Calculated properties

Within r²SCAN, orthorhombic ScZr₅ (Cmmm) is found to have a colour CIELAB (L*) of 79, a colour CIELAB (a*) of 3, a colour CIELAB (b*) of 3 and a colour CIELAB (C*) of 4.
Within r²SCAN, Ca2LaAl9 (R-3m) is found to have a colour CIELAB (L*) of 85, a colour CIELAB (a*) of 2, a colour CIELAB (b*) of 2 and a colour CIELAB (C*) of 3.
CaMo6Te8 (R-3) was studied in r2SCAN+rVV10, where its colour CIELAB (L*) equals 71, its colour CIELAB (a*) equals 3, its colour CIELAB (b*) equals -2 and its colour CIELAB (C*) equals 4.
orthorhombic Ta₂CoB₂ (Immm) was studied in r²SCAN, where its colour CIELAB (L*) equals 75, its colour CIELAB (a*) equals 2, its colour CIELAB (b*) equals 1 and its colour CIELAB (C*) equals 2.
Within r²SCAN, tetragonal AcIrAsO (P4/nmm) is found to have a colour CIELAB (L*) of 64, a colour CIELAB (a*) of -7, a colour CIELAB (b*) of 1 and a colour CIELAB (C*) of 7.
orthorhombic CmCr₂B₆ (Immm) was studied in r²SCAN, where its colour CIELAB (L*) equals 74, its colour CIELAB (a*) equals 1, its colour CIELAB (b*) equals 2 and its colour CIELAB (C*) equals 2.
monoclinic Ba₂Pd₆AuP (C2/m) was studied in r²SCAN, where its colour CIELAB (L*) equals 76, its colour CIELAB (a*) equals 1, its colour CIELAB (b*) equals 1 and its colour CIELAB (C*) equals 1.
Within r²SCAN, monoclinic MgCu₅ (C2/m) is found to have a colour CIELAB (L*) of 87, a colour CIELAB (a*) of 4, a colour CIELAB (b*) of 16 and a colour CIELAB (C*) of 17.
tetragonal CaTiPt₂Zn (I4̄m2) was studied in r²SCAN, where its colour CIELAB (L*) equals 72, its colour CIELAB (a*) equals 5, its colour CIELAB (b*) equals -3 and its colour CIELAB (C*) equals 6.
Within r²SCAN, La3Mg2Co (Cmmm) is found to have a colour CIELAB (L*) of 82, a colour CIELAB (a*) of 2, a colour CIELAB (b*) of 0.00 and a colour CIELAB (C*) of 2.
orthorhombic Mg₅ZrPd₆ (Immm) was studied in r²SCAN, where its colour CIELAB (L*) equals 82, its colour CIELAB (a*) equals -2, its colour CIELAB (b*) equals 6 and its colour CIELAB (C*) equals 6.
Sc6Al2C (Fm-3m) was studied in r²SCAN, where its colour CIELAB (L*) equals 74, its colour CIELAB (a*) equals 5, its colour CIELAB (b*) equals 1 and its colour CIELAB (C*) equals 5.
Sr2CuAs2 (C2/m) was studied in r2SCAN+rVV10, where its colour CIELAB (L*) equals 70, its colour CIELAB (a*) equals 0.00, its colour CIELAB (b*) equals 0.00 and its colour CIELAB (C*) equals 0.00.
Ba2MgZn (Fm-3m) was studied in r²SCAN, where its colour CIELAB (L*) equals 82, its colour CIELAB (a*) equals -10, its colour CIELAB (b*) equals 8 and its colour CIELAB (C*) equals 13.
tetragonal Hf₂Ni₂Pt (P4/mbm) was studied in r²SCAN, where its colour CIELAB (L*) equals 77, its colour CIELAB (a*) equals 2, its colour CIELAB (b*) equals 8 and its colour CIELAB (C*) equals 8.
Within r²SCAN, monoclinic Y₂W₂C₃ (C2/m) is found to have a colour CIELAB (L*) of 72, a colour CIELAB (a*) of 3, a colour CIELAB (b*) of 9 and a colour CIELAB (C*) of 10.
Within r²SCAN, Mg7Ga5Sn (Imm2) is found to have a colour CIELAB (L*) of 93, a colour CIELAB (a*) of 0.00, a colour CIELAB (b*) of 0.00 and a colour CIELAB (C*) of 1.
tetragonal CaCuAuSi₂ (I4̄m2) was studied in r²SCAN, where its colour CIELAB (L*) equals 68, its colour CIELAB (a*) equals 1, its colour CIELAB (b*) equals -5 and its colour CIELAB (C*) equals 5.
CaScZn2 (P4/mmm) was studied in r²SCAN, where its colour CIELAB (L*) equals 75, its colour CIELAB (a*) equals 0.00, its colour CIELAB (b*) equals -1 and its colour CIELAB (C*) equals 1.
Within r²SCAN, monoclinic La₅Ga₂Ge₅ (C2/m) is found to have a colour CIELAB (L*) of 77, a colour CIELAB (a*) of 1, a colour CIELAB (b*) of 3 and a colour CIELAB (C*) of 4.
cubic NiPtCuSn (F4̄3m) was studied in r²SCAN, where its colour CIELAB (L*) equals 76, its colour CIELAB (a*) equals -4, its colour CIELAB (b*) equals 10 and its colour CIELAB (C*) equals 11.
Within r²SCAN, Ti3RhAl2C (Fd-3m) is found to have a colour CIELAB (L*) of 75, a colour CIELAB (a*) of 1, a colour CIELAB (b*) of 2 and a colour CIELAB (C*) of 2.
Within r²SCAN, monoclinic MgPdGa₆ (C2/m) is found to have a colour CIELAB (L*) of 91, a colour CIELAB (a*) of 0.00, a colour CIELAB (b*) of 0.00 and a colour CIELAB (C*) of 0.00.
Within r²SCAN, tetragonal Er₂CdGe₂ (P4/mbm) is found to have a colour CIELAB (L*) of 75, a colour CIELAB (a*) of -1, a colour CIELAB (b*) of -1 and a colour CIELAB (C*) of 2.
orthorhombic Ba₂Ag₅Zn₅ (Amm2) was studied in r²SCAN, where its colour CIELAB (L*) equals 85, its colour CIELAB (a*) equals 1, its colour CIELAB (b*) equals 6 and its colour CIELAB (C*) equals 6.
Within r²SCAN, monoclinic RhPtSb₄ (P2₁/c) is found to have a colour CIELAB (L*) of 80, a colour CIELAB (a*) of -1, a colour CIELAB (b*) of -1 and a colour CIELAB (C*) of 2.
Within r²SCAN, hexagonal HfTiN₂ (P6₃/mmc) is found to have a colour CIELAB (L*) of 84, a colour CIELAB (a*) of -1, a colour CIELAB (b*) of 10 and a colour CIELAB (C*) of 10.
Within r²SCAN, CuZnAl (Imm2) is found to have a colour CIELAB (L*) of 90, a colour CIELAB (a*) of -1, a colour CIELAB (b*) of 4 and a colour CIELAB (C*) of 4.
rhombohedral Ca₄ScHf₃As₈ (R3̄m) was studied in r²SCAN, where its colour CIELAB (L*) equals 71, its colour CIELAB (a*) equals -4, its colour CIELAB (b*) equals 13 and its colour CIELAB (C*) equals 13.
orthorhombic Hf₃Mn (Immm) was studied in r²SCAN, where its colour CIELAB (L*) equals 77, its colour CIELAB (a*) equals 1, its colour CIELAB (b*) equals 0.00 and its colour CIELAB (C*) equals 1.
rhombohedral Y₄Ru₂Rh (R3̄m) was studied in r²SCAN, where its colour CIELAB (L*) equals 77, its colour CIELAB (a*) equals 2, its colour CIELAB (b*) equals 8 and its colour CIELAB (C*) equals 8.
Within r²SCAN, monoclinic LaAu₃Si₂ (C2/m) is found to have a colour CIELAB (L*) of 78, a colour CIELAB (a*) of -2, a colour CIELAB (b*) of 5 and a colour CIELAB (C*) of 5.